According to PET-MAD-S 1.6 (machine-learned potential), PdIr₂Si₂ [#164] has a conventional cell volume (Z = 1) of 71.98 Å³ and a volume per atom of 14.40 Å³.
According to r2SCAN+SOC, SrAu [R-3m] has a conventional cell volume (hexagonal axes, 12 atoms) of 432.6 Å³.
At the r2SCAN+rVV10 level, GeTe [#59] shows a conventional cell volume of 106.8 Å³, a number of atoms in the cell of 4 and a volume per atom of 26.71 Å³.
According to GGA-PBEsol, GeTe₂ [#152] has a conventional cell volume (Z = 3) of 280.7 Å³.
According to vdW-DF3-opt2, HfZrSSe₂Te [#1] has a conventional cell volume of 310.6 Å³, a number of formula units Z of 2 and a volume per atom of 25.88 Å³.
At the r2SCAN meta-GGA level, K₂NaMoO₃F₃ [#102] shows a conventional cell volume (20 atoms) of 294.8 Å³.
According to SevenNet-l3i5 (machine-learned potential), A15 Nb has a conventional cell volume (8 atoms) of 150.6 Å³ and a volume per atom of 18.83 Å³.
According to r2SCANh, Ta7V7MoPoO40 [Cm] has a conventional cell volume (Z = 2) of 1818 Å³.
According to SevenNet-l3i5 (machine-learned potential), Li₂HCl [#166] has a conventional cell volume (hexagonal axes, Z = 3) of 159.3 Å³.
At the GGA-PBEsol level, WNb₄ [#2] shows a conventional cell volume of 85.31 Å³ and a number of atoms in the cell of 5.
According to GGA-PBEsol, Ca2Ga3Si [Cm] has a conventional cell volume (12 atoms) of 242.2 Å³ and a volume per atom of 20.18 Å³.
According to r2SCAN meta-GGA, RuCu₂Al [#164] has a conventional cell volume (Z = 1) of 51.47 Å³.
According to r2SCAN meta-GGA, GdGaO₂ [#4] has a conventional cell volume of 1089 Å³ and a number of atoms in the cell of 72.
At the r2SCAN-L level, VCo [#129] shows a conventional cell volume of 47.92 Å³ and a number of atoms in the cell of 4.
According to r2SCAN meta-GGA, CsK₂ZnF₆ [#14] has a conventional cell volume (Z = 2) of 362.0 Å³ and a volume per atom of 18.10 Å³.
At the HSE06 hybrid DFT level, Na₂AgAuS₂ [#187] shows a conventional cell volume of 125.7 Å³ and a number of formula units Z of 1.
According to HSE06 hybrid DFT, TlSiP [R3m] has a conventional cell volume (hexagonal axes) of 441.0 Å³, a number of atoms in the cell of 18 and a volume per atom of 24.50 Å³.
According to rev-vdW-DF2, orthorhombic SnSe [#62] has a conventional cell volume (Z = 4) of 217.3 Å³ and a volume per atom of 27.16 Å³.
At the r2SCAN+D3(BJ) level, BiSeBr [#186] shows a conventional cell volume (6 atoms) of 190.2 Å³.
At the MACE-MPA-0 (machine-learned potential) level, MoRu₃ [#187] shows a conventional cell volume of 57.35 Å³, a number of formula units Z of 1 and a volume per atom of 14.34 Å³.
According to SevenNet-0 (machine-learned potential), ferroelectric LiNbO₃ [#161] has a conventional cell volume (hexagonal axes) of 334.1 Å³ and a number of atoms in the cell of 30.
According to GGA-PBEsol, OsRhPtNi [#47] has a conventional cell volume of 53.27 Å³, a number of formula units Z of 1 and a volume per atom of 13.32 Å³.
According to r2SCAN meta-GGA, Pr2Mo2C3 [P21/c] has a conventional cell volume (Z = 4) of 450.2 Å³ and a volume per atom of 16.08 Å³.
At the DFT-LDA level, ordered Si₀.₅Ge₀.₅ [#44] shows a conventional cell volume of 412.3 Å³, a number of atoms in the cell of 20 and a volume per atom of 20.62 Å³.
According to PET-OMat-S (machine-learned potential), GaAlAsSb [#160] has a conventional cell volume (hexagonal axes) of 644.5 Å³ and a number of formula units Z of 6.
According to HSEsol, CdBe₄Te₅ [#119] has a conventional cell volume (20 atoms) of 481.6 Å³ and a volume per atom of 24.08 Å³.
According to BEEF-vdW, B5N2P2As [Cm] has a conventional cell volume of 193.1 Å³ and a number of atoms in the cell of 20.
At the DFT-LDA level, K₃Rb₂AuO₂Te [#115] shows a conventional cell volume (Z = 1) of 261.9 Å³.
According to r2SCAN meta-GGA, ZrPdSb [#62] has a conventional cell volume of 236.5 Å³ and a number of formula units Z of 4.
At the r2SCAN meta-GGA level, Al2SeS2 [Cc] shows a conventional cell volume (20 atoms) of 458.6 Å³.
According to SevenNet-l3i5+D3(BJ) (machine-learned potential), NaMn₂InTe₄ [#121] has a conventional cell volume of 535.3 Å³, a number of formula units Z of 2 and a volume per atom of 33.46 Å³.
According to OFR2, V₂Os [#164] has a conventional cell volume of 39.78 Å³, a number of atoms in the cell of 3 and a volume per atom of 13.26 Å³.